Computed values

compound, symmetry, system, functional, remark, result
Mn4Ag2GeTe3, "P-4m2, tetragonal", (102) facet, r2SCAN+rVV10, perhaps lowered by a distortion, surface energy 0.52 J m-2
BiLa3O4Se3, "Amm2, orthorhombic", -, r2SCAN+SOC, -, "Seebeck coefficient S (undoped, DOS scattering, 900 K) 438 uV/K"